[MS-B86bl] TiSi2C3 (Pmm2, No. 25): unit cell volume = 136.9 Å³, number of formula units Z = 2, volume per atom = 11.41 Å³